OSr (space group P63/mmc) by r2SCAN -> self-trapping energy of the hole polaron 0.22 eV, self-trapped hole level depth 1.00 eV
ZrTaW8 (space group P-1) by r2SCAN -> lowest optical phonon frequency at Γ (imaginary shown as negative) 130.5 cm-1